Simulation summary

When LaSn3 on 3C-SiC(001) is calculated with r2SCAN with HSE06 band edges (remark: this method failed its lab check), the electron injection barrier is 0.15 eV and the hole injection barrier is 2.07 eV.
When triclinic C6H8AgBF4N4 [P-1, no. 2] is calculated with r2SCAN+rVV10 shifted to the HSE06 gap, the lowest photon energy with direct absorption coefficient α_dir ≥ 1 μm⁻¹ is 4.98 eV, the theoretical absorption onset energy minus bandgap is 0.20 eV, the lowest photon energy with direct absorption coefficient α_dir ≥ 10 μm⁻¹ is 5.23 eV, the α_direct at λ = 589 nm is 0.00 per μm and the theoretical maximum power conversion efficiency of a 0.5 μm thick solar cell from direct absorption is 0.0 %.
When monoclinic Ag2CuKSe2 [C2/m, no. 12] is calculated with r²SCAN, the V_zz(K) is -0.64 ×10²¹ V/m², the asymmetry parameter of the electric field gradient at K is 0.30, the magnitude of C_Q(K) is 0.938 MHz, the highest nuclear quadrupole resonance frequency of potassium is 0.476 MHz, the V_zz(Cu) is 7.32 ×10²¹ V/m² and the asymmetry parameter of the electric field gradient at Cu is 0.25.
We ran GGA-PBEsol on a neutral O-site vacancy in cubic Ba2InO6W [Fm-3m, no. 225] (30-atom cell) and found that its density of states within about 0.4 eV of the Fermi energy is 0.509 states/eV per atom.
We ran MS-B86bl on a sheet of Zr2WTiTe8 [C2/m] (2 layers) and found that its work function φ is 4.69 eV.
We ran HSE06+BSE on orthorhombic N (nitrogen) [Immm, no. 71] and found that its lowest direct exciton binding energy is 6.414 eV, its excitation energy of the lowest-lying bright excitonic state is 7.646 eV, its strong-absorption edge at α = 10 × 10⁴ cm⁻¹ is 7.540 eV, its reflectance (589 nm) is 2.736 % and its refractive index at 589 nm is 1.396. Experiment gives N2 (solid) a refractive index of 1.22 (4 K).
We ran r²SCAN on Fe2P-type palladium silicide and found that its bulk modulus B is 192 GPa.
We ran r2SCAN with HSE06 band edges on a Mg-site vacancy in α-magnesium sulfate (in the growth that favours it most) (remark: further charges may be stable) and found that its formation energy in the -1 charge state with the Fermi level at the valence band maximum is 4.41 eV and its formation energy in the -2 charge state with the Fermi level at the valence band maximum is 7.21 eV.
When Ca4TbO(BO3)3 [Cm] is calculated with r²SCAN, the bulk modulus B is 110 GPa.
When monoclinic Br6CsMn2 [C2/m, no. 12] is calculated with r2SCAN+U+rVV10 shifted to the HSE06 gap, the refractive index extrapolated to infinite wavelength is 2.60, the high-frequency dielectric constant is 6.74, the refractive index at 589 nm is 1.96, the birefringence Δn at long wavelengths is 1.255, the Δn(589 nm) is 0.682 and the lowest photon energy with direct absorption coefficient α_dir ≥ 1 μm⁻¹ is 0.58 eV.
We ran r²SCAN on orthorhombic Cs3O5Re [Cmcm, no. 63] and found that its E_form is -1.98 eV per atom.
We ran r2SCAN + spin-orbit coupling on monoclinic Ba2HIO6 [Cm, no. 8] and found that its spin splitting of the valence band is 0.00 meV and its spin splitting of the conduction band is 0.00 meV.
We ran MS-B86bl on orthorhombic CoPd2 [Immm, no. 71] (+1.5% biaxial strain in the (001) plane) and found that its theoretical band gap is 0.00 eV.
When triclinic B6MnO18Sr6Y [P-1, no. 2] is calculated with r2SCAN+U shifted to the HSE06 gap, the refractive index extrapolated to infinite wavelength is 1.74, the high-frequency dielectric constant is 3.02, the refractive index at 589 nm is 1.76, the birefringence Δn at long wavelengths is 0.062, the Δn(589 nm) is 0.076 and the V-number is 41.
We ran HISS on orthorhombic GePtTe(0 1 0) [Pca2_1, no. 29] (6.3 Å film) and found that its conduction band minimum below the vacuum level is 4.59 eV.
When cubic AuInTh [F-43m, no. 216] is calculated with r2SCANh, the theoretical minimum direct band gap is 0.63 eV, the bandgap calculated with spin–orbit coupling (SOC) is 0.54 eV, the density is 11.07 g cm⁻³ and the formation energy with respect to competing phases is -104 meV per atom.
When a statistically disordered mixed crystal of ZnxCd1−xS (x = 0.109) [F-43m, no. 216] is calculated with r²SCAN, the average Zn–S bond length is 2.36 Å and the average Cd–S bond length is 2.54 Å.
We ran AMSET without the carriers' screening of phonons (r2SCAN's bands fitted to HSE06's, with spin-orbit coupling) on monoclinic Cu2Se3Si [Cc, no. 9] and found that its Fröhlich scattering fraction for holes in the impurity-free crystal at 600 K is 90 %, its AMSET peak σS² along the most favorable axis divided by σS² along the least favorable axis at equal p-type doping and 600 K is 3.4, its doping-optimised p-type AMSET power factor along the most favourable axis at 600 K is 46.2 μW/(cm K²), its AMSET-predicted p-type electrical conductivity at a carrier density of 10¹⁹ cm⁻³ and T = 600 K is 47 S/cm and its AMSET-calculated mobility at 600 K for a hole concentration of 10¹⁹ cm⁻³ is 29 cm²/Vs.
We ran r²SCAN on a neutral Hf vacancy (site 1 of 5) in Hf12ZrAl3 [P4/mmm] (32-atom cell, from the pure elements) and found that its formation enthalpy is 2.49 eV.
We ran r2SCAN+U on O 1s core-level photoemission in ilmenite nickel(II) titanate [R-3, no. 148] and found that its binding energy relative to the valence band maximum is 528.06 eV.
When electron transport in tetragonal BeLiP [P4/nmm, no. 129] is calculated with HSE06 + spin-orbit coupling, the largest ratio of power factor to scattering time at room temperature with a thermopower of at least 100 μV/K in magnitude is 3.5 ×10¹⁰ W/(m K² s).
When Ti2Au2C [P-3m1] is calculated with r²SCAN, the density is 11.32 g cm⁻³, the formation energy with respect to competing phases is 39 meV per atom, the E_coh is 5.41 eV per atom and the total DOS at the Fermi energy is 0.43 per eV per atom.
We ran r²SCAN on orthorhombic N3TaZr [Pnma, no. 62] and found that its magnitude of C_Q(Ta) is 1669 MHz and its highest nuclear quadrupole resonance frequency of tantalum is 326 MHz.
When a N-on-O substitution (next to 3 Ca and 3 Cd) in trigonal Ca2CdO3 [P-3m1, no. 164] (1 in 12) is calculated with GGA-PBEsol, the reflectance (589 nm) is 12.06 %, the refractive index at 589 nm is 2.046, the k (589 nm) is 0.168, the refractive index at 193 nm is 2.121 and the k (193 nm) is 0.959.
When tetragonal Ag2FeGeS4 [I-42m, no. 121] is calculated with r²SCAN, the magnitude of C_Q(Ge) is 5.25 MHz, the highest nuclear quadrupole resonance frequency of germanium is 0.875 MHz, the V_zz(S) is 13.1 ×10²¹ V/m², the asymmetry parameter of the electric field gradient at S is 0.33, the magnitude of C_Q(S) is 22.0 MHz and the highest nuclear quadrupole resonance frequency of sulfur is 11.2 MHz.
When Mg2Ge2PAs3 [C2] is calculated with PBEsol+D3, the mean atomic volume is 23.9 Å³/atom.
When tetragonal SmOBr (samarium oxybromide) [P4/nmm, no. 129] is calculated with r2SCAN+rVV10, the shear elastic modulus is 28.9 GPa, the modulus of elasticity in tension is 69.8 GPa, the lateral contraction ratio ν is 0.21, the density is 6.66 g cm⁻³, the modulus of hydrostatic compression is 20.2 GPa and the universal anisotropy factor A_U is 6.4. As measured, it has a density of 6.616 g/cm³.
We ran r²SCAN on Rb6AlSb3 [P21/m] (remark: The slope is steeper than 3 meV/K, far beyond any that we have tested, so it's doubtful; By 300 K the gap moves by over half of itself, which is too much for a theory of second order) and found that its fixed-lattice dE_CBM/dT at room temperature is -2.16 meV/K, its ZPR_c at fixed lattice constants is -133 meV and its electron–phonon renormalisation of the conduction band minimum at room temperature with fixed lattice parameters is -687 meV.
When cubic Co24Fe5 [I-43m, no. 217] is calculated with r2SCAN, at 300 K with vibrations, the phonon-corrected volume V at room temperature from the r2SCAN meta-GGA is 11.16 Å³/atom.
When monoclinic W2N3 (ditungsten trinitride) [Cm, no. 8] is calculated with r²SCAN, the absorptance averaged over the solar spectrum in the opaque limit is 59 %, the visible transmittance T_vis at a film thickness of 10 nm is 31 %, the hyperbolic window width is 0.00 eV and the avg. Im ε_inter for λ from 800 to 2500 nm is 4.6.
We ran r²SCAN on ScCu5Zn7 [Imm2] and found that its E_form is -0.19 eV per atom.
When orthorhombic Fr2HfSe3 [Cmcm, no. 63] is calculated with r2SCAN+rVV10, the mean atomic volume is 37.8 Å³/atom.